Computed values

Formula; Space group; Theory; Result
CsPdThCl7; Pm; r2SCAN+rVV10; net magnetic moment μ 0.00 μ_B/atom
4H-BaCrO3; -; r2SCAN; formation enthalpy -2.65 eV/atom